Calculated properties

r2SCAN+rVV10 predicts that CsAgBiBr6 (space group C2) has a formation energy relative to the convex hull of 82 meV/atom, a cohesive energy of 2.60 eV per atom, a density of 4.34 g/cm^3 and a formation enthalpy with spin-orbit coupling of -0.851 eV per atom. r²SCAN predicts that a (210)-oriented surface of pyrochlore Gd₂Ru₂O₇ (remark: may be polar) has a surface energy of 1.7 J m⁻². r²SCAN gives LuHfPd₂ (space group Pm) a near-Fermi-level density of states (DOS, window half-width ≈ 0.4 eV) of 0.568 states/eV per atom and an alloy formation enthalpy from the Cmcm parent compounds LuPd and HfPd of 21.04 meV/atom. r²SCAN predicts that Ni₆Zn₂Ge (space group P6̄2m) has a near-Fermi-level density of states (DOS, window half-width ≈ 0.4 eV) of 0.830 states/eV per atom. r2SCAN+U+rVV10 gives RbLiFeBr4 (space group I-4) a V/N of 34 A^3/atom. r²SCAN gives Mg₃VIr₄ (space group P4/mmm) an E_f of -0.4 eV per atom. the RPA on formation and cohesion (on r2SCAN's orbitals) predicts that Co2HfAl (space group Fm-3m) has a RPA cohesive energy of 4.95 eV per atom. HSE predicts that C₅H₁₂MgN₂O₉ (space group P1̄) has a calculated bandgap of 3.8 eV. DD-RSH-CAM predicts that the Cl self-interstitial (Clᵢ) in Hg₃Se₂Cl₂ (space group I2₁3) has a (+/−) charge transition level above the VBM of 2.66 eV and a (+/−) charge transition level below the CBM of 0.88 eV. HSE predicts that Ti₂Sn₃O₁₀ (space group Cmm2) has a calculated Eg^dir of 3.61 eV and a calculated band gap with SOC of 3.62 eV. GGA-PBEsol gives MgHgTe₂ (space group P3m1) a Hill shear modulus of 12.26 GPa, an aggregate Young's modulus Y (VRH) of 33.27 GPa, an elastic stiffness constant C11 of 57.15 GPa, an elastic stiffness constant C12 of 33.51 GPa and an elastic stiffness constant C13 of 26.18 GPa. r2SCAN+rVV10 predicts that amorphous Ta72Zr23Nb5 oxide (remark: a learned potential made the glass; this method failed its lab check; its conductivities tend to be low) has an Allen–Feldman thermal conductivity κAF at T = 100 K of 0.360 W m-1 K-1, an Allen–Feldman thermal conductivity κAF at T = 150 K of 0.485 W m-1 K-1, an Allen–Feldman thermal conductivity κAF at T = 200 K of 0.577 W m-1 K-1, an Allen–Feldman thermal conductivity κAF at T = 250 K of 0.645 W m-1 K-1, an Allen–Feldman thermal conductivity κAF at T = 400 K of 0.763 W m-1 K-1 and an Allen–Feldman thermal conductivity κAF at T = 500 K of 0.802 W m-1 K-1.